Q: What does r2SCAN shifted to the HSE06 gap give for CuCdPu2O8 in Cmmm, no. 65?
A: The refractive index at 589 nm (along a) is 2.79, the refractive index at 589 nm (along b) is 2.41 and the refractive index at 589 nm (along c) is 3.67.

Task: estimate the r2SCAN+U shifted to the HSE06 gap result for SrNi2(AsO4)2·2H2O in C2/m, no. 12.
Answer: refractive index at 589 nm (along b) 1.77, refractive index at 589 nm (at 27° from a) 1.78 and refractive index at 589 nm (at 52° from c) 1.81

Task: estimate the r2SCAN+rVV10 shifted to the HSE06 gap result for W3Se2S4 in P3m1, no. 156.
Answer: refractive index at 589 nm (across c) 4.58 and refractive index at 589 nm (along c) 3.02

Q: What does r2SCAN+U shifted to the HSE06 gap give for Ba4FeRuO8 in Cmmm, no. 65?
A: The refractive index at 589 nm (along a) is 2.55, the refractive index at 589 nm (along b) is 2.44 and the refractive index at 589 nm (along c) is 2.47.

Q: What does r2SCAN shifted to the HSE06 gap give for double perovskite LiSm2OsO6?
A: The refractive index at 589 nm (at 5° from c) is 2.25, the refractive index at 589 nm (at 36° from a) is 2.30 and the refractive index at 589 nm (at 15° from b) is 2.40.

Task: estimate the r2SCAN+rVV10 shifted to the HSE06 gap result for PrTbH2I4 in P-6m2, no. 187.
Answer: refractive index at 589 nm (across c) 2.42 and refractive index at 589 nm (along c) 2.39

Q: What does r2SCAN+rVV10 shifted to the HSE06 gap give for C16H15N3S2 in P-1, no. 2?
A: The refractive index at 589 nm (at 53° from a) is 1.71, the refractive index at 589 nm (at 30° from b) is 2.04 and the refractive index at 589 nm (at 39° from a) is 2.98.

Q: What does r2SCAN shifted to the HSE06 gap with spin–orbit coupling give for Bi14WO24 in P1?
A: The refractive index at 589 nm (at 15° from b) is 2.41, the refractive index at 589 nm (at 4° from a) is 2.42 and the refractive index at 589 nm (at 24° from c) is 2.43.

Task: estimate the r2SCAN shifted to the HSE06 gap result for La2OSeF2 in P63/m, no. 176.
Answer: refractive index at 589 nm (across c) 2.15 and refractive index at 589 nm (along c) 2.25

Task: estimate the r2SCAN+rVV10 shifted to the HSE06 gap result for BaBi2SnS6 in R3.
Answer: refractive index at 589 nm (across c) 3.92 and refractive index at 589 nm (along c) 3.73

Q: What does r2SCAN+U shifted to the HSE06 gap give for CaCmV2O6 in Pc, no. 7?
A: The refractive index at 589 nm (nearly perpendicular to the ab plane) is 2.71, the refractive index at 589 nm (along b) is 2.62 and the refractive index at 589 nm (at 6° from a) is 2.47.

Q: What does r2SCAN+rVV10 shifted to the HSE06 gap give for CaAu2SnSe4 in I222, no. 23?
A: The refractive index at 589 nm (along a) is 3.17, the refractive index at 589 nm (along b) is 2.83 and the refractive index at 589 nm (along c) is 3.08.

Q: What does r2SCAN shifted to the HSE06 gap give for PbCeTeO6 in P-31c?
A: The refractive index at 589 nm (across c) is 2.20 and the refractive index at 589 nm (along c) is 2.03.

Q: What does r2SCAN+rVV10 shifted to the HSE06 gap give for PbInSeI in R3m, no. 160?
A: The refractive index at 589 nm (across c) is 3.80 and the refractive index at 589 nm (along c) is 4.18.

Task: estimate the r2SCAN+rVV10 shifted to the HSE06 gap result for Sr3AlAs3 in Cmce, no. 64.
Answer: refractive index at 589 nm (along a) 3.53, refractive index at 589 nm (along b) 3.22 and refractive index at 589 nm (along c) 3.30

Task: estimate the r2SCAN+rVV10 shifted to the HSE06 gap result for C24H38N8O8 in P-1.
Answer: refractive index at 589 nm (at 28° from a) 1.60, refractive index at 589 nm (at 12° from b) 1.70 and refractive index at 589 nm (at 24° from c) 1.80

Q: What does r2SCAN shifted to the HSE06 gap give for Cu2NiO2 in C2/c, no. 15?
A: The refractive index at 589 nm (along b) is 2.85, the refractive index at 589 nm (at 57° from a) is 2.87 and the refractive index at 589 nm (at 17° from c) is 3.85.

Q: What does r2SCAN shifted to the HSE06 gap give for La2CuTi3O10 in I-4m2, no. 119?
A: The refractive index at 589 nm (across c) is 2.23 and the refractive index at 589 nm (along c) is 2.20.

Q: What does r2SCAN shifted to the HSE06 gap give for Na2YMoO4(PO4) in Ibca, no. 73?
A: The refractive index at 589 nm (along a) is 1.74, the refractive index at 589 nm (along b) is 1.79 and the refractive index at 589 nm (along c) is 1.75.

Task: estimate the r2SCAN+rVV10 shifted to the HSE06 gap result for UAs2O6 in C2/m, no. 12.
Answer: refractive index at 589 nm (at 26° from c) 2.05, refractive index at 589 nm (at 39° from a) 2.22 and refractive index at 589 nm (along b) 2.28

Task: estimate the r2SCAN+rVV10 shifted to the HSE06 gap result for GdHICl in P-3m1.
Answer: refractive index at 589 nm (across c) 2.19 and refractive index at 589 nm (along c) 2.12

Task: estimate the r2SCAN+rVV10 shifted to the HSE06 gap result for CmSeI in Pmmn, no. 59.
Answer: refractive index at 589 nm (along a) 2.54, refractive index at 589 nm (along b) 2.57 and refractive index at 589 nm (along c) 2.38

Task: estimate the r2SCAN+rVV10 shifted to the HSE06 gap result for SrLaAgTe3 in Pnma.
Answer: refractive index at 589 nm (along a) 3.18, refractive index at 589 nm (along b) 3.22 and refractive index at 589 nm (along c) 3.30

Task: estimate the r2SCAN+rVV10 shifted to the HSE06 gap result for Ca3BrCl5 in Cmmm, no. 65.
Answer: refractive index at 589 nm (along a) 1.68, refractive index at 589 nm (along b) 1.69 and refractive index at 589 nm (along c) 1.71